Computed values

CsKCaH4 in No. 107 by PET-OMAD-S+D3(BJ) (machine-learned potential) (remark: without LO-TO splitting) → top optical phonon 1249 cm-1
Ba2SrO3 in No. 164 by r²SCAN → hole mass (harmonic mean over directions) 1.618 m_e
TaRuAu in No. 107 by r²SCAN → energy of formation -0.22 eV/atom
BaB2Se6(001) (Cmce) covered by TaC(100) (Fm-3m) by r2SCAN+rVV10 → shortest distance across 2.69 Å, interface dipole -0.263 eV
CoAl2 in No. 139 by r²SCAN → mean Bader basin volume (Co) 20.4 Å³, mean Bader basin volume (Al) 9.0 Å³
VMnGa2 in P4/mmm by r²SCAN → absorption of a small sphere in water (400 to 700 nm) 14 μm²/μm³, absorption of a small sphere in water (700 to 1350 nm) 4.7 μm²/μm³
Sc5Pd2Bi in No. 140 by r²SCAN → net moment 0.00 μB/atom
SrCrSi4O10 in P4/ncc by r2SCAN+U → electrons per atom (filled shells, Cr 3d) 4.4, band centre from the valence band top (filled shells, Cr 3d) -0.78 eV, electrons per atom (filled shells, Si 3p) 0.9, band centre from the valence band top (filled shells, Si 3p) -6.77 eV, electrons per atom (filled shells, O 2p) 5.2, band centre from the valence band top (filled shells, O 2p) -4.77 eV
HgTeSe2 in No. 12, ultrathin sheet, layer number N = 1 by PET-OMat-S (machine-learned potential) (remark: doubtful: it includes the strain energy of another functional's geometry) → energy of formation -0.03 eV/atom
ZnSnF6 in No. 148 by HSE → calculated least direct gap 6.36 eV
Ca2RuGa3 in No. 194, (21-30) slab by r²SCAN → surface energy 0.97 J/m2
MgAlCm3S7 in No. 173 by r²SCAN → sizes of spin moments (with spin-orbit coupling, Cm) 6.55 μB
ErCuAl in No. 189 by r²SCAN → resistivity times mean free path along worst axis 16.5 ×10⁻¹⁶ Ω m²
SnSe2(0001) (P-3m1) covered by MoS2(0001) (P63/mmc) by r2SCAN+rVV10 → work of separation 0.26 J/m², shortest distance across 3.44 Å, interface dipole -0.01 eV
LaCuOSe in No. 129 by HSE → calculated band gap 2.72 eV; vs measured: band gap 2.82 eV (tetragonal, direct)
Cu2CdSiSe4 in No. 121 by r2SCAN+SOC (remark: The undoped crystal's own electrons and holes change the coefficient by 10 μV/K or more up to 10¹⁹ per cm³ at 900 K, and the second set's often at heavier doping and lower temperature too. Those values hang on the gap, and on giving electrons and holes the same relaxation time. r2SCAN usually makes a gap too narrow. HSE06 gives these bands a gap of 1.45 eV) → undoped Seebeck coefficient (a, 600 K) -428 μV/K, undoped Seebeck coefficient (a, 900 K) -275 μV/K, undoped Seebeck coefficient (c, 600 K) -443 μV/K, undoped Seebeck coefficient (c, 900 K) -291 μV/K
FePtAu2 in No. 99 by r²SCAN → interband ε2 (0.5 eV) 76, interband ε2 (0.75 eV) 38, interband ε2 (1 eV) 31, interband ε2 (1.25 eV) 23, interband ε2 (1.5 eV) 26, interband ε2 (2 eV) 21
La5Sc4Ga4 in No. 87 by r²SCAN → electrons outside the atoms per formula unit 0.24
La3Se5 in P63/mcm by r2SCAN+rVV10 → states at the Fermi level per eV per atom of its element (La 5d) 0.012, states at the Fermi level per eV per atom of its element (La 4f) 0.010, states at the Fermi level per eV per atom of its element (Se 4p) 0.075
Ba8ZrTi7O24 in I4mm, electrons by r2SCAN+SOC → Seebeck coefficient at 900 K (doping 1e+18 per cm³) -630 μV/K, Seebeck coefficient at 900 K (doping 1e+19 per cm³) -432 μV/K, Seebeck coefficient at 900 K (doping 1e+20 per cm³) -236 μV/K, Seebeck coefficient at 900 K (doping 1e+21 per cm³) -82 μV/K
Cs2BaMg2S4 in C2/m by PET-OMAD-S (machine-learned potential) → shear modulus (Hill average) 12.37 GPa, Young's modulus (Hill average) 30.95 GPa, Poisson's ratio (Hill average) 0.252, longitudinal speed of sound in a polycrystal 3.268 km/s, transverse speed of sound in a polycrystal 1.883 km/s, elastic Debye temperature 198.8 K
Ni2TiSn in Fm-3m by r²SCAN → unscreened plasma energy of free electrons 3.76 eV, lowest plasmon 15.40 eV, sunlight absorbed by an opaque piece 51 %, daylight through a 10 nm film 26 %, mean interband ε2 from 800 to 2500 nm 21
Ba2Au7Ga in No. 115 by r²SCAN → states at the Fermi level 0.31 per eV per atom
Hf3ZnAl3Si2 in No. 189 by r²SCAN → resistivity from phonons at 300 K (in the basal plane) 64.11 μΩ cm, resistivity from phonons at 300 K (along c) 107.4 μΩ cm, electron-phonon coupling constant λ 0.661, electrons' mean free path at 300 K 3.317 nm
1T-ZrSe2, hole carriers by r2SCAN+SOC (remark: The undoped crystal's own electrons and holes change the coefficient by 10 μV/K or more up to 10¹⁹ per cm³ at 600 K and up to 10¹⁹ at 900 K, and the second set's often at heavier doping and lower temperature too. Those values hang on the gap, and on giving electrons and holes the same relaxation time. r2SCAN usually makes a gap too narrow. HSE06 gives these bands a gap of 0.80 eV) → Seebeck coefficient at 600 K (doping 1e+18 per cm³) 238 μV/K, Seebeck coefficient at 600 K (doping 1e+19 per cm³) 381 μV/K, Seebeck coefficient at 600 K (doping 1e+20 per cm³) 205 μV/K, Seebeck coefficient at 600 K (doping 1e+21 per cm³) 66 μV/K
CH7F5N4Zr in No. 62 by r2SCAN+rVV10 → field gradient Vzz (Zr) -9.03 ×10²¹ V/m², field gradient's asymmetry (Zr) 0.77, quadrupole coupling size (Zr) 38.4 MHz, highest NQR line (Zr) 10.6 MHz, field gradient Vzz (C) 2.55 ×10²¹ V/m², field gradient's asymmetry (C) 0.13
ordered Cs0.5Rb0.5SeH in No. 87 by r2SCAN+rVV10 → energy above hull 7 meV/atom, cohesive energy 2.81 eV/atom, density 4.00 g/cm³
ordered InAs0.5P0.5 in No. 122 by r2SCAN+rVV10 → rms displacement along one axis at 0 K (In) 0.041 Å, rms displacement along one axis at 0 K (As) 0.042 Å, rms displacement along one axis at 0 K (P) 0.050 Å
Sr2YTaO6 in No. 14, Sr_Y defect by r2SCAN with HSE06 band edges → unpaired electrons (charge +1) 0.00, unpaired electrons (charge 0) 1, unpaired electrons (charge -1) 0.00
ErScO2Te in P21/m by r2SCAN shifted to the HSE06 gap (remark: 4f levels left out) → calculated onset above band gap 1.10 eV, onset of direct absorption at 10 per μm 3.82 eV, direct absorption at 589 nm 0.00 per μm, efficiency of an ideal solar cell 0.5 μm thick by direct absorption 2.0 %
Ge2SiF8 in No. 12 by r²SCAN → r2SCAN gap without the coupling 5.28 eV
ordered K0.25Rb0.75LiTe in No. 107, -1% (001) biaxial strain by HSE → calculated smallest direct gap 3.142 eV, energy relative to the unstrained cell 0.723 meV/atom, mean in-plane stress, positive in tension -0.367 GPa